Simulation summary

G0W0 from r2SCAN gives B2 potassium chloride [Pm-3m, cubic] a smallest direct quasiparticle gap from G0W0 on top of r2SCAN of 8.55 eV and a r2SCAN-based G0W0 direct–fundamental gap difference of 0.25 eV. In the lab, KCl (Fm-3m) shows a band gap of 8.7 eV.
DD-r2SCANH with spin-orbit coupling predicts that BiHgO2Br [C2/c, monoclinic] has an Eg^dir − Eg (DD-r2SCANH) of 0.09 eV.
DFT-PBE gives Nb2Mo2Fe3 [P6/mmm] a net spin moment of 0.00 μB/atom.
hybrid DFT (HSE06) gives ErAlWO6 (erbium aluminum tungsten oxide) [P312, trigonal] (remark: 4f levels left out) a calculated band gap Eg of 4.73 eV.
hybrid DFT (HSE06) gives NiHfS2 (nickel hafnium sulfide) [P-3m1, trigonal] a calculated band gap Eg of 0.62 eV.
PBE+D3 gives rock salt calcium selenide (under biaxial strain of +2.4% in the (001) plane) a volume per atom of 26.9 Å³/atom.
DFT-PBEsol predicts that CaNiF3 [Pm-3m] (remark: doubtful: the cell is unstable against strain in DFT) has an elastic stiffness c11 of 112.5 GPa, an elastic stiffness c12 of 68.69 GPa and an elastic stiffness c44 of -15.19 GPa.
DFT (r2SCAN) gives LiCaAs (lithium calcium arsenide) [Pnma, orthorhombic] a crystallographic density Dx of 3.30 g/cc and a cohesive energy of 3.41 eV atom⁻¹.
PET-MAD-S 1.6 (machine-learned potential) predicts that rutile SnO2 [P42/mnm] (+0.5% uniaxial strain along [001]) has a lowest optical phonon frequency at Γ (imaginary shown as negative) of 118.4 1/cm, a lattice thermal conductivity (κxx + κyy + κzz)/3 at room temperature of 42.60 W/(m K), a κL perpendicular to c at room temperature of 35.91 W/(m K), a κL along the c axis at room temperature of 55.99 W/(m K) and an isotopically pure lattice thermal conductivity κ_pure at room temperature, averaged over x, y and z of 45.09 W/(m K). As measured, unstrained SnO2 (P42/mnm) has a thermal conductivity of 30.3 W/(m K) (ceramic, 311 K, 98% SnO2, bulk density 6.62 g/cm3). As measured, unstrained SnO2 (rutile, P42/mnm) has a thermal conductivity of 55 W/(m K) (in the basal plane). As measured, unstrained SnO2 (tetragonal, P42/mnm) has a thermal conductivity of 51.4 W/(m K) (single crystal, along c, 298 K, laser flash).
MACE-MPA-0 (machine-learned potential) predicts that orthorhombic ruthenium diboride has a formation energy of -0.31 eV atom⁻¹.
DD-RSH-CAM gives magnesium azide [P2/m, monoclinic] a calculated band gap Eg of 5.85 eV.
DFT-PBE gives CdI2-type palladium ditelluride (under biaxial strain of +2.4% in the (0001) plane) a density of states N(E) averaged over approximately EF ± 0.2 eV of 0.506 states/eV per atom, an average electron speed at the Fermi level of 6.079 10⁵ m/s, an E_strained − E_unstrained of 9.745 meV per atom and an average in-plane stress (tensile positive) of 2.444 GPa.
PET-OMat-S (machine-learned potential) predicts that half-Heusler LuPdSb has a lowest optical phonon frequency at Γ (imaginary shown as negative) of 133.7 1/cm, a lattice thermal conductivity (κxx + κyy + κzz)/3 at room temperature of 7.291 W/(m K) and an isotopically pure lattice thermal conductivity κ_pure at room temperature, averaged over x, y and z of 7.394 W/(m K).
DFT (r2SCAN) gives In2AlN3 (indium aluminum nitride) [I-4m2, tetragonal] an electron effective mass of 0.12 m₀.
r2SCAN+rVV10 predicts that Nb2TeSI2 [Imm2, orthorhombic] has a volume per atom of 27.0 Å³/atom.
hybrid DFT (HSE06) gives Cs2K2ZnP2 (cesium potassium zinc phosphide) [R-3m, rhombohedral] a calculated direct gap Eg^dir of 1.99 eV.